{"formula": "KHf3P4", "sg": "R-3m", "xc": "r2SCAN", "heat of formation [eV per atom]": -1.19}
{"formula": "SrRhSn2", "sg": "Cmcm, No. 63", "xc": "r2SCAN", "heat of formation [eV per atom]": -0.68}
{"formula": "B3N2As", "sg": "I-4m2, No. 119", "xc": "PBEsol", "heat of formation [eV per atom]": -0.31}
{"formula": "CoScN2", "sg": "R-3m, No. 166", "xc": "r2SCAN", "heat of formation [eV per atom]": -1.00}
{"formula": "ordered Mg0.25Zn0.75Se", "sg": "Pmn21, No. 31", "xc": "r2SCAN", "heat of formation [eV per atom]": -0.99}
{"formula": "MnUO4", "sg": "Imma", "xc": "r²SCAN+U+rVV10", "heat of formation [eV per atom]": -2.95}
{"formula": "Mo6SiGe", "sg": "Pm-3", "xc": "r2SCAN", "heat of formation [eV per atom]": -0.24}
{"formula": "Ti2O3(CNO)2", "sg": "C2/m, No. 12", "xc": "r²SCAN+rVV10", "heat of formation [eV per atom]": -1.29}